Within r²SCAN+rVV10, monoclinic AgCd₂GaSe₂S₂ [Cm, No. 8] is found to have a constant-volume heat capacity at 50 K of 77.6 J/(mol K), a constant-volume heat capacity at 100 K of 132.8 J/(mol K), a constant-volume heat capacity at 200 K of 176.0 J/(mol K), a constant-volume heat capacity at 298 K of 188.0 J/(mol K), a constant-volume heat capacity at 600 K of 196.8 J/(mol K) and a constant-volume heat capacity at 1000 K of 198.4 J/(mol K).
Within r2SCAN meta-GGA, hexagonal Dy₃CuSiS₇ [P6₃, No. 173] is found to have a constant-volume heat capacity at 50 K of 71 J/(mol K), a constant-volume heat capacity at 100 K of 156 J/(mol K), a constant-volume heat capacity at 200 K of 238 J/(mol K), a constant-volume heat capacity at 298 K of 266 J/(mol K), a constant-volume heat capacity at 600 K of 290 J/(mol K) and a constant-volume heat capacity at 1000 K of 296 J/(mol K).
orthorhombic Y₂PdO₄ (yttrium palladium oxide) [Pbca, No. 61] was studied in r2SCAN meta-GGA, where its constant-volume heat capacity at 50 K equals 21.0 J/(mol K), its constant-volume heat capacity at 100 K equals 58.8 J/(mol K), its constant-volume heat capacity at 200 K equals 112.7 J/(mol K), its constant-volume heat capacity at 298 K equals 139.3 J/(mol K), its constant-volume heat capacity at 600 K equals 164.5 J/(mol K) and its constant-volume heat capacity at 1000 K equals 170.8 J/(mol K).
rhombohedral MgSeO₃·6H₂O [R3, No. 146] was studied in r²SCAN+rVV10, where its constant-volume heat capacity at 50 K equals 51 J/(mol K), its constant-volume heat capacity at 100 K equals 115 J/(mol K), its constant-volume heat capacity at 200 K equals 209 J/(mol K), its constant-volume heat capacity at 298 K equals 278 J/(mol K), its constant-volume heat capacity at 600 K equals 389 J/(mol K) and its constant-volume heat capacity at 1000 K equals 455 J/(mol K).
Sr3LaMn2W2O12 [P1] was studied in r²SCAN+U, where its constant-volume heat capacity at 50 K equals 84 J/(mol K), its constant-volume heat capacity at 100 K equals 202 J/(mol K), its constant-volume heat capacity at 200 K equals 340 J/(mol K), its constant-volume heat capacity at 298 K equals 406 J/(mol K), its constant-volume heat capacity at 600 K equals 470 J/(mol K) and its constant-volume heat capacity at 1000 K equals 488 J/(mol K).
Rb3NpO4(OH)2·3H2O [C2/c] was studied in r2SCAN meta-GGA, where its constant-volume heat capacity at 50 K equals 103 J/(mol K), its constant-volume heat capacity at 100 K equals 183 J/(mol K), its constant-volume heat capacity at 200 K equals 267 J/(mol K), its constant-volume heat capacity at 298 K equals 319 J/(mol K), its constant-volume heat capacity at 600 K equals 399 J/(mol K) and its constant-volume heat capacity at 1000 K equals 445 J/(mol K).
Within r²SCAN+U, monoclinic NiGa₂TeO₆ [C2/c, No. 15] is found to have a constant-volume heat capacity at 50 K of 28 J/(mol K), a constant-volume heat capacity at 100 K of 80 J/(mol K), a constant-volume heat capacity at 200 K of 151 J/(mol K), a constant-volume heat capacity at 298 K of 190 J/(mol K), a constant-volume heat capacity at 600 K of 231 J/(mol K) and a constant-volume heat capacity at 1000 K of 242 J/(mol K).
monoclinic Ba₂Hf₃S₈ (barium hafnium sulfide) [C2/m, No. 12] was studied in r²SCAN+rVV10, where its constant-volume heat capacity at 50 K equals 96 J/(mol K), its constant-volume heat capacity at 100 K equals 188 J/(mol K), its constant-volume heat capacity at 200 K equals 273 J/(mol K), its constant-volume heat capacity at 298 K equals 299 J/(mol K), its constant-volume heat capacity at 600 K equals 317 J/(mol K) and its constant-volume heat capacity at 1000 K equals 322 J/(mol K).
Cs4TeSe [P4/mmm] was studied in r²SCAN+rVV10, where its constant-volume heat capacity at 50 K equals 115.8 J/(mol K), its constant-volume heat capacity at 100 K equals 139.8 J/(mol K), its constant-volume heat capacity at 200 K equals 147.0 J/(mol K), its constant-volume heat capacity at 298 K equals 148.2 J/(mol K), its constant-volume heat capacity at 600 K equals 149.4 J/(mol K) and its constant-volume heat capacity at 1000 K equals 149.4 J/(mol K).
Within r2SCAN meta-GGA, Sr2Zn2O2TeSe [P3m1] is found to have a constant-volume heat capacity at 50 K of 63.2 J/(mol K), a constant-volume heat capacity at 100 K of 120.8 J/(mol K), a constant-volume heat capacity at 200 K of 165.6 J/(mol K), a constant-volume heat capacity at 298 K of 181.6 J/(mol K), a constant-volume heat capacity at 600 K of 194.4 J/(mol K) and a constant-volume heat capacity at 1000 K of 197.6 J/(mol K).
Within r2SCAN meta-GGA, YPdGa2 [Cmcm] is found to have a constant-volume heat capacity at 50 K of 34.8 J/(mol K), a constant-volume heat capacity at 100 K of 71.2 J/(mol K), a constant-volume heat capacity at 200 K of 91.2 J/(mol K), a constant-volume heat capacity at 298 K of 95.6 J/(mol K), a constant-volume heat capacity at 600 K of 98.8 J/(mol K) and a constant-volume heat capacity at 1000 K of 99.6 J/(mol K).
Within r2SCAN meta-GGA, tetragonal BaCu₄TiO(PO₄)₄ [P42₁2, No. 90] is found to have a constant-volume heat capacity at 50 K of 78 J/(mol K), a constant-volume heat capacity at 100 K of 192 J/(mol K), a constant-volume heat capacity at 200 K of 354 J/(mol K), a constant-volume heat capacity at 298 K of 451 J/(mol K), a constant-volume heat capacity at 600 K of 589 J/(mol K) and a constant-volume heat capacity at 1000 K of 640 J/(mol K).
orthorhombic SrAu₂ intermetallic [Imma, No. 74] was studied in r2SCAN meta-GGA, where its constant-volume heat capacity at 50 K equals 48.0 J/(mol K), its constant-volume heat capacity at 100 K equals 65.7 J/(mol K), its constant-volume heat capacity at 200 K equals 72.3 J/(mol K), its constant-volume heat capacity at 298 K equals 73.8 J/(mol K), its constant-volume heat capacity at 600 K equals 74.7 J/(mol K) and its constant-volume heat capacity at 1000 K equals 74.7 J/(mol K).
orthorhombic Ba₃SrSi₂ (barium strontium silicide) [Pmc2₁, No. 26] was studied in r2SCAN meta-GGA, where its constant-volume heat capacity at 50 K equals 79.2 J/(mol K), its constant-volume heat capacity at 100 K equals 120.0 J/(mol K), its constant-volume heat capacity at 200 K equals 140.4 J/(mol K), its constant-volume heat capacity at 298 K equals 145.2 J/(mol K), its constant-volume heat capacity at 600 K equals 148.8 J/(mol K) and its constant-volume heat capacity at 1000 K equals 149.4 J/(mol K).
Within r2SCAN meta-GGA, monoclinic Ba₆Sc₂Al₄O₁₅ (barium scandium aluminum oxide) [P2/c, No. 13] is found to have a constant-volume heat capacity at 50 K of 111 J/(mol K), a constant-volume heat capacity at 100 K of 256 J/(mol K), a constant-volume heat capacity at 200 K of 435 J/(mol K), a constant-volume heat capacity at 298 K of 526 J/(mol K), a constant-volume heat capacity at 600 K of 626 J/(mol K) and a constant-volume heat capacity at 1000 K of 656 J/(mol K).
Within r²SCAN+U, monoclinic Ni₂Si(P₂O₇)₂ [C2/c, No. 15] is found to have a constant-volume heat capacity at 50 K of 42 J/(mol K), a constant-volume heat capacity at 100 K of 126 J/(mol K), a constant-volume heat capacity at 200 K of 248 J/(mol K), a constant-volume heat capacity at 298 K of 326 J/(mol K), a constant-volume heat capacity at 600 K of 441 J/(mol K) and a constant-volume heat capacity at 1000 K of 489 J/(mol K).
delta-Y₂S₃ [P2₁/m, No. 11] was studied in r2SCAN meta-GGA, where its constant-volume heat capacity at 50 K equals 27.0 J/(mol K), its constant-volume heat capacity at 100 K equals 68.5 J/(mol K), its constant-volume heat capacity at 200 K equals 104.0 J/(mol K), its constant-volume heat capacity at 298 K equals 114.5 J/(mol K), its constant-volume heat capacity at 600 K equals 122.0 J/(mol K) and its constant-volume heat capacity at 1000 K equals 124.0 J/(mol K).
tetragonal Fe₇Co intermetallic [P4/mmm, No. 123] was studied in r2SCAN meta-GGA, where its constant-volume heat capacity at 50 K equals 22.4 J/(mol K), its constant-volume heat capacity at 100 K equals 91.2 J/(mol K), its constant-volume heat capacity at 200 K equals 160.0 J/(mol K), its constant-volume heat capacity at 298 K equals 180.0 J/(mol K), its constant-volume heat capacity at 600 K equals 194.4 J/(mol K) and its constant-volume heat capacity at 1000 K equals 197.6 J/(mol K).
Within r²SCAN+rVV10, monoclinic Na₃ErCl₆ (sodium erbium chloride) [P2₁/c, No. 14] is found to have a constant-volume heat capacity at 50 K of 93 J/(mol K), a constant-volume heat capacity at 100 K of 173 J/(mol K), a constant-volume heat capacity at 200 K of 224 J/(mol K), a constant-volume heat capacity at 298 K of 237 J/(mol K), a constant-volume heat capacity at 600 K of 246 J/(mol K) and a constant-volume heat capacity at 1000 K of 248 J/(mol K).
Within r2SCAN meta-GGA, orthorhombic Ca₃SnH₂ (calcium tin hydride) [Cmcm, No. 63] is found to have a constant-volume heat capacity at 50 K of 37.2 J/(mol K), a constant-volume heat capacity at 100 K of 71.4 J/(mol K), a constant-volume heat capacity at 200 K of 93.0 J/(mol K), a constant-volume heat capacity at 298 K of 105.6 J/(mol K), a constant-volume heat capacity at 600 K of 130.8 J/(mol K) and a constant-volume heat capacity at 1000 K of 141.6 J/(mol K).
Within r2SCAN meta-GGA, LiSbO3 [Pnna] is found to have a constant-volume heat capacity at 50 K of 9.0 J/(mol K), a constant-volume heat capacity at 100 K of 31.0 J/(mol K), a constant-volume heat capacity at 200 K of 68.5 J/(mol K), a constant-volume heat capacity at 298 K of 90.5 J/(mol K), a constant-volume heat capacity at 600 K of 114.0 J/(mol K) and a constant-volume heat capacity at 1000 K of 120.5 J/(mol K).
keutschite (AgCu₂AsS₄) was studied in r2SCAN meta-GGA, where its constant-volume heat capacity at 50 K equals 63.2 J/(mol K), its constant-volume heat capacity at 100 K equals 116.0 J/(mol K), its constant-volume heat capacity at 200 K equals 167.2 J/(mol K), its constant-volume heat capacity at 298 K equals 183.2 J/(mol K), its constant-volume heat capacity at 600 K equals 195.2 J/(mol K) and its constant-volume heat capacity at 1000 K equals 197.6 J/(mol K).
Ba2CaCuGa2F14 [C2/c] was studied in r2SCAN meta-GGA, where its constant-volume heat capacity at 50 K equals 92 J/(mol K), its constant-volume heat capacity at 100 K equals 218 J/(mol K), its constant-volume heat capacity at 200 K equals 366 J/(mol K), its constant-volume heat capacity at 298 K equals 426 J/(mol K), its constant-volume heat capacity at 600 K equals 478 J/(mol K) and its constant-volume heat capacity at 1000 K equals 492 J/(mol K).
monoclinic Ru₂Sb₃P [Pm, No. 6] was studied in r2SCAN meta-GGA, where its constant-volume heat capacity at 50 K equals 33.0 J/(mol K), its constant-volume heat capacity at 100 K equals 85.8 J/(mol K), its constant-volume heat capacity at 200 K equals 126.6 J/(mol K), its constant-volume heat capacity at 298 K equals 138.6 J/(mol K), its constant-volume heat capacity at 600 K equals 147.0 J/(mol K) and its constant-volume heat capacity at 1000 K equals 148.8 J/(mol K).